DFT results

crystal; symmetry; functional; remark; result
Bi; C2/m, No. 12; SCAN; doubtful; "unit cell volume (4 atoms) 132.1 Å³; volume per atom 33.03 Å³"
Sn2GdKO6; P4/mmm, No. 123; MACE-MPA-0 (machine-learned potential); -; "unit cell volume 135.3 Å³; number of atoms in the cell 10"
Ga4As3P; P-43m; GFN1-xTB (tight binding); -; unit cell volume (8 atoms) 188.9 Å³
inverse spinel In2MgS4; Imma, No. 74; DFT (PBE); -; "unit cell volume (28 atoms) 639.0 Å³; volume per atom 22.82 Å³"
CoRhScSi2; C2, No. 5; r2SCAN meta-GGA; -; unit cell volume (30 atoms) 433.6 Å³
Ag4Nb; R-3m, No. 166; HSE06 hybrid DFT; -; unit cell volume (hexagonal axes, Z = 3) 264.5 Å³
Th3CsS4; R-3m, No. 166; r2SCAN meta-GGA; -; "unit cell volume (hexagonal axes) 643.4 Å³; number of atoms in the cell 24"
NbZrC2; R3m, No. 160; r2SCAN meta-GGA; -; unit cell volume (hexagonal axes, 12 atoms) 148.8 Å³
In2PAs; P-4m2, No. 115; PET-MAD-S 1.6 (machine-learned potential); -; unit cell volume (4 atoms) 108.2 Å³
RhLi2Sb; F-43m, No. 216; DFT (PBEsol); -; "unit cell volume 236.9 Å³; number of formula units Z 4"
Rb2CuAuBr6; C2/m; HSEsol; -; "unit cell volume (Z = 2) 624.0 Å³; volume per atom 31.20 Å³"
BiLiP2O7; C2, No. 5; r2SCAN meta-GGA; -; unit cell volume (22 atoms) 268.2 Å³
ZrTa3O6; R-3; r2SCAN meta-GGA; -; "unit cell volume (hexagonal axes) 842.7 Å³; number of formula units Z 6"
PtLaSi; I4_1md, No. 109; r2SCAN meta-GGA; -; "unit cell volume 266.8 Å³; number of atoms in the cell 12"
Zr6IrCu5; Cmmm; PET-OMat-S (machine-learned potential); -; "unit cell volume 421.0 Å³; number of atoms in the cell 24"
RuMgO4; P2/c, No. 13; r2SCAN meta-GGA; -; unit cell volume (12 atoms) 128.6 Å³
Zr5Si3; I4/mcm, No. 140; r2SCAN meta-GGA; -; "unit cell volume 607.7 Å³; number of atoms in the cell 32; volume per atom 18.99 Å³"
Mn4Na3KF12; Pm, No. 6; PBE+U; -; "unit cell volume 277.0 Å³; number of formula units Z 1"
Zr4C2AsSe; P-6m2, No. 187; r2SCAN meta-GGA; -; "unit cell volume (Z = 1) 131.9 Å³; volume per atom 16.49 Å³"
weberite-type NbGd3O7; C222_1, No. 20; DFT (PBEsol); -; "unit cell volume 595.5 Å³; number of atoms in the cell 44"
SnPb6Te7; R-3m, No. 166; r2SCAN meta-GGA; -; unit cell volume (hexagonal axes, 42 atoms) 1450 Å³
SnVHf2; P4/mmm, No. 123; SevenNet-l3i5 (machine-learned potential); doubtful: it relaxed to a cell whose proportions differ from the given one's by over 8%; unit cell volume (Z = 1) 77.37 Å³
AuCu3V2Nb4; Amm2, No. 38; DFT (PBEsol); doubtful: it relaxed to a cell whose proportions differ from the given one's by over 8%; unit cell volume (Z = 2) 297.1 Å³
AuPd3Zr4; Pm, No. 6; r2SCAN meta-GGA; -; unit cell volume (Z = 1) 154.7 Å³